Hf3Ta3FeGa2 (space group P-62m) was studied in DFT-r2SCAN, where its E_hull equals 55 meV/atom, its E_coh equals 6.21 eV/atom, its total density of states (TDOS) at E_F equals 0.63 per eV per atom, its bare Sommerfeld coefficient equals 13.41 mJ/(mol K²), its density ρ equals 13.26 g cm⁻³ and its E_form (SOC) equals -0.298 eV/atom.
Sr2AuZn4Ge3 (space group No. 115) was studied in DFT-r2SCAN, where its E_hull equals 24 meV/atom, its E_coh equals 2.91 eV/atom, its total density of states (TDOS) at E_F equals 0.27 per eV per atom, its bare Sommerfeld coefficient equals 6.4 mJ/(mol K²), its density ρ equals 7.00 g cm⁻³ and its E_form (SOC) equals -0.454 eV/atom.
Within r2SCAN+rVV10, La2BC (space group C2/m) is found to have an E_hull of 0.0 meV/atom, an E_coh of 6.02 eV/atom, a total density of states (TDOS) at E_F of 0.70 per eV per atom, a bare Sommerfeld coefficient of 6.56 mJ/(mol K²) and a density ρ of 5.26 g cm⁻³.
Within DFT-r2SCAN, Sr2Ag7 (space group No. 166) is found to have an E_hull of 22 meV/atom, an E_coh of 2.83 eV/atom, a total density of states (TDOS) at E_F of 0.48 per eV per atom, a bare Sommerfeld coefficient of 10.26 mJ/(mol K²) and a density ρ of 7.68 g cm⁻³.